DFT results

[r2SCAN] NdNi₂Sn₂ (space group No. 129): 5p orbital population per Sn atom (occupied states) = 2.9, mean energy of the filled tin 5p states measured from the Fermi level = -3.05 eV